Computed values

Formula	Symmetry	Method	Volume [Å³ per atom]
Ga3Al4P7 (gallium aluminum phosphide)	R3m	PBEsol	20.3
Ti3WAl2	P-3m1	MS-PBEl	16.0